tetragonal Bi2Cu2O2SeS in P4mm by r2SCAN with spin–orbit coupling (remark: The undoped crystal's own electrons and holes change the coefficient by 10 μV/K or more up to 10¹⁸ per cm³ at 300 K, up to 10¹⁹ at 600 K and up to 10²⁰ at 900 K, and the second set's often at heavier doping and lower temperature too. Those values, of which some even have their sign reversed, hang on the gap, and on giving electrons and holes the same relaxation time. r2SCAN usually makes a gap too narrow. HSE06 gives these bands a gap of 0.82 eV) → undoped electrical conductivity over relaxation time along the a axis at 300 K 0.0072 ×10¹⁸ per Ω m s, undoped electrical conductivity over relaxation time along the a axis at 600 K 0.47 ×10¹⁸ per Ω m s, undoped electrical conductivity over relaxation time along the a axis at 900 K 2.5 ×10¹⁸ per Ω m s, relaxation-time-normalized electrical conductivity of the undoped crystal parallel to the c axis at 300 K 0.0036 ×10¹⁸ per Ω m s, relaxation-time-normalized electrical conductivity of the undoped crystal parallel to the c axis at 600 K 0.16 ×10¹⁸ per Ω m s, relaxation-time-normalized electrical conductivity of the undoped crystal parallel to the c axis at 900 K 0.58 ×10¹⁸ per Ω m s